Simulation summary

Q: What does r2SCAN+rVV10 give for HgCl$_2$·H$_2$O (space group Cmc2$_1$, orthorhombic)?
A: The electron density of states mass is 0.48 m_e, the effective density of conduction states at 300 K is 8.5e+18 per cm³, the distance to the next conduction band is 1.25 eV, the hole mass is 2.4 m_e, the hole density of states mass is 3.9 m_e and the effective density of valence states at 300 K is 1.9e+20 per cm³.

Task: estimate the r2SCAN+U result for CrF$_6$Gd (space group R$\bar{3}$, rhombohedral).
Answer: electron density of states mass 15 m_e, effective density of conduction states at 300 K 1.5e+21 per cm³, distance to the next conduction band of its spin 0.00 eV, distance to the conduction bottom of the other spin 0.84 eV, hole mass 21 m_e and hole density of states mass 23 m_e